Within DFT (PBEsol), trigonal Cr$_5$Si (chromium silicide) in P-3m1, no. 164 is found to have a net magnetic moment of 0.00 μB per formula unit.